Computed values

formula; symmetry; functional; remark; total spin moment [μB/formula unit]
monoclinic potassium calcium niobate; P2_1, #4; DFT-r2SCAN; -; 0.00
orthorhombic La6Pt4Bi; Cmcm, #63; DFT-r2SCAN; the magnetic order is undecided; 0.71
Na3Ce2Cl8; C2/m; r²SCAN+U; -; 3.00
orthorhombic Sr2La2O5; Cmcm, #63; DFT-r2SCAN; -; 0.00